First-principles data

Ca₂VO₄ [Pbam, No. 55], nonmagnetic calculation / PBEsol / energy difference E − EFM (reference initialized as FM): 279.7 meV per V atom